DFT results

alpha-bismuth oxide (space group P21/c) was studied in r²SCAN, where its frequency of the lowest Γ-point optical mode (negative values denote imaginary frequencies) equals 37.73 cm⁻¹, its mean high-frequency relative permittivity equals 5.918 and its long-wavelength index of refraction (isotropic average) equals 2.433. In the lab, Bi2O3 (P21/c) shows a refractive index of 2.45 (monoclinic, at 589 nm, only one index listed). Li2CdGeSe2Te2 (space group Fmm2) (+2% biaxial strain in the (010) plane) was studied in r²SCAN, where its frequency of the lowest Γ-point optical mode (negative values denote imaginary frequencies) equals 43.14 cm⁻¹. Within SevenNet-l3i5 (machine-learned potential), Al4 Ni1 (space group R-3m) is found to have a frequency of the lowest Γ-point optical mode (negative values denote imaginary frequencies) of 71.96 cm⁻¹. F6 Pt1 Zn1 (space group R-3) was studied in GGA-PBEsol, where its frequency of the lowest Γ-point optical mode (negative values denote imaginary frequencies) equals 135.7 cm⁻¹, its mean high-frequency relative permittivity equals 3.324, its long-wavelength index of refraction (isotropic average) equals 1.823 and its optical birefringence (extraordinary minus ordinary) equals 0.058. Within MACE-MPA-0 (machine-learned potential), Cd1 Ni1 Rh1 Tl1 (space group F-43m) is found to have a frequency of the lowest Γ-point optical mode (negative values denote imaginary frequencies) of 110.2 cm⁻¹. Within PET-MAD-S 1.6 (machine-learned potential), Ti4RuPd (space group P4/mmm) is found to have a frequency of the lowest Γ-point optical mode (negative values denote imaginary frequencies) of 101.5 cm⁻¹. F6 Hf1 Nb1 (space group Fm-3m) was studied in GGA-PBEsol (remark: doubtful: the cells may be in different spin or electronic states, so their differences needn't come from the stated change), where its frequency of the lowest Γ-point optical mode (negative values denote imaginary frequencies) equals 78.77 cm⁻¹. Cu1 Lu1 Sn1 (space group P63mc) was studied in PET-MAD-S 1.6 (machine-learned potential), where its frequency of the lowest Γ-point optical mode (negative values denote imaginary frequencies) equals 87.29 cm⁻¹.